{"compound": "stannite Cu2BeSnS4", "system": "electrons", "method": "HSE06 + SOC", "maximum power factor divided by relaxation time at room temperature with a Seebeck coefficient magnitude of at least 100 μV/K [×10¹⁰ W/(m K² s)]": 2.7}
{"compound": "Ga4AlN4As", "space_group": "I-4m2", "system": "at 10 GPa", "method": "SevenNet-0 (machine-learned potential)", "remark": "doubtful: it relaxed to a cell whose proportions differ from the given one's by over 8%; without LO-TO splitting", "highest phonon wavenumber at q = 0 (without LO–TO splitting) [cm^-1]": 661}
{"compound": "K3La2V3O12", "space_group": "C2/c", "method": "evGW0 from r2SCAN", "minimum vertical QP gap in eigenvalue-only self-consistent GW with fixed W (evGW0) [eV]": 6.79}
{"compound": "SrLaGaO4", "space_group": "I4mm", "system": "N on O's site, site 4b at 0 0.5 0.15", "method": "r2SCAN with HSE06 band edges", "remark": "further charges may be stable", "unpaired-electron count n_unp at a net charge of +3": 0.00, "unpaired-electron count n_unp at a net charge of +2": 1, "unpaired-electron count n_unp at a net charge of 0": 1, "unpaired-electron count n_unp at a net charge of -1": 0.00}
{"compound": "Rh2FeSi", "space_group": "P4/mmm", "method": "r2SCAN", "absorptive part of the interband relative permittivity at 3 eV": 18, "absorptive part of the interband relative permittivity at 5 eV": 6.2}
{"compound": "Am2TiO4", "space_group": "I4/mmm", "method": "r2SCAN+U", "solar-weighted absorptance of an optically thick sample [%]": 70, "luminous transmittance T_lum for a 10 nm thin film [%]": 81, "width of the hyperbolic frequency range [eV]": 0.00, "average interband ε₂ between 800 and 2500 nm": 12}
{"compound": "YSc2Mg6", "space_group": "P6/mmm", "method": "r2SCAN", "distance between nearest magnesium atoms [Å]": 2.87, "distance between nearest scandium atoms [Å]": 3.22, "distance between nearest yttrium atoms [Å]": 3.22}
{"compound": "MgCd2S3", "space_group": "P-3m1", "system": "-1.5% biaxial strain in the (0001) plane", "method": "r2SCAN", "(0001) out-of-plane strain [%]": 1.163}